Simulation summary

Crystal & Symmetry & Method & Result \\
\hline
Pb2SeTe & P-6m2 & PBEsol & volume of the unit cell 459.1 Å³; number of atoms in the cell 12; volume per atom 38.26 Å³ \\
tetragonal Ni$_6$CuAgIn$_4$ & I4/mmm & vdW-DF2 & volume of the unit cell (24 atoms) 393.3 Å³ \\
hexagonal CaCuBi & P6$_3$/mmc & r2SCAN+rVV10 & unit cell volume (6 atoms) 146.2 Å³ \\
orthorhombic InTe & Immm & PBEsol & cell volume V (8 atoms) 232.3 Å³ \\
antifluorite Rb2S & Fm-3m & CHGNet 0.3.0 (machine-learned potential) & conventional cell volume (Z = 4) 477.8 Å³ \\
CaRhAl & Pnma & r2SCAN & unit-cell volume (12 atoms) 232.1 Å³ \\
orthorhombic Ag$_2$SbGaTe$_4$ & Fmm2 & PET-MAD-S 1.6 (machine-learned potential) & unit cell volume (32 atoms) 1049 Å³ \\
orthorhombic CuAuTe & Cmcm & r2SCAN+rVV10 & unit-cell volume 265.1 Å³; number of formula units Z 4 \\
Cu3In2AlO6 & C2/m & PBEsol & unit cell volume 298.3 Å³; number of atoms in the cell 24 \\
NaNbSe2 & P-6m2 & r2SCAN & cell volume (4 atoms) 82.32 Å³ \\
tetragonal W$_4$Mo & I4/m & PBEsol & volume of the unit cell 156.2 Å³; number of formula units Z 2 \\
trigonal RbNiO$_6$I & P312 & LC-ωPBE & unit cell volume (Z = 1) 135.0 Å³ \\
cubic Ba$_2$PtHfO$_6$ & Fm-3m & HSE06 & conventional cell volume (Z = 4) 544.0 Å³ \\
spinel Sc$_2$ZnO$_4$ & - & rigid-ion Morse (force field) & volume of the conventional unit cell 663.3 Å³; number of formula units Z 8 \\
cubic Ir$_2$Hg$_2$O$_7$ & Fd-3m & MACE-MPA-0 (machine-learned potential) & conventional cell volume 1117 Å³; number of atoms in the cell 88; volume per atom 12.69 Å³ \\
Ba2CoGe2O7 & P-421m & r2SCAN+U & unit cell volume (Z = 2) 392.4 Å³ \\
trigonal SnSeTe & P3m1 & rVV10 & unit-cell volume (Z = 1) 87.81 Å³; volume per atom 29.27 Å³ \\
cubic TiN & Pm-3m & r2SCAN & conventional cell volume 69.71 Å³; number of formula units Z 3 \\
tetragonal CsSnI$_2$Br & P4/mmm & MACE-MPA-0+D3(BJ) (machine-learned potential) & volume of the conventional unit cell 223.2 Å³; number of atoms in the cell 5; volume per atom 44.65 Å³ \\
monoclinic BeIF & P2$_1$/c & HSE06+D3 & cell volume (Z = 4) 286.3 Å³; volume per atom 23.86 Å³ \\
orthorhombic Fe$_2$ZnAl & Cmmm & r2SCAN & conventional cell volume (8 atoms) 101.4 Å³; volume per atom 12.67 Å³ \\
orthorhombic Cr$_2$Si$_5$O$_{12}$ & Cmmm & r2SCAN+U & cell volume 1290 Å³; number of atoms in the cell 76; volume per atom 16.98 Å³ \\
orthorhombic RbPS$_3$ & Immm & MACE-MPA-0 (machine-learned potential) & cell volume V 591.0 Å³; number of formula units Z 4; volume per atom 29.55 Å³ \\
rhombohedral BaCu$_2$Al & R-3m & PBEsol & unit cell volume (hexagonal axes, Z = 3) 266.9 Å³ \\